Computed values

When a-Mo–Ti–W–B (54 at.% Mo, 10 at.% Ti, 6 at.% W and 30 at.% B) is calculated with r2SCAN (remark: a learned potential made the glass; this method failed its lab check), the total thermal conductivity at 100 K is 2.11 W/m-K, the total thermal conductivity at 150 K is 3.02 W/m-K, the total thermal conductivity at 200 K is 3.86 W/m-K, the total thermal conductivity at 250 K is 4.69 W/m-K, the total thermal conductivity at 400 K is 7.16 W/m-K and the total thermal conductivity at 500 K is 8.84 W/m-K.

When melt-quenched amorphous Ti–Si–N (55 at.% Ti, 20 at.% Si and 25 at.% N) is calculated with r2SCAN (remark: a learned potential made the glass; this method failed its lab check), the total thermal conductivity at 600 K is 7.40 W/m-K.